First-principles data

When 2H-CdI2 (P-3m1) is calculated with r2SCAN+rVV10, the unit cell volume (Z = 1) is 107.7 Å³.

When LuGaSe2 (R-3m) is calculated with PET-OMat-S (machine-learned potential), the unit cell volume (hexagonal axes) is 311.2 Å³ and the number of formula units Z is 3.

When PbCaRu₂O₆ (I4̄2m, No. 121) is calculated with r2SCAN, the conventional cell volume (Z = 2) is 239.1 Å³.

When InGaAlN₃ (P3m1, No. 156) is calculated with optB88-vdW, the cell volume (12 atoms) is 154.8 Å³.

We ran PBEsol on MgAl₂B₆ (P6/mmm, No. 191) and found that its unit cell volume is 78.13 Å³, its number of formula units Z is 1 and its volume per atom is 8.681 Å³.

When CaCd₂ZnS₄ (R3m, No. 160) is calculated with HISS, the unit cell volume (hexagonal axes) is 599.3 Å³ and the number of formula units Z is 3.

We ran r2SCAN on Fe2SiSe (Cmcm) and found that its unit cell volume is 234.3 Å³ and its number of formula units Z is 4.

When Ta₂NbCN₂ (Amm2, No. 38) is calculated with rev-vdW-DF2, the unit cell volume is 138.8 Å³, the number of atoms in the cell is 12 and the volume per atom is 11.57 Å³.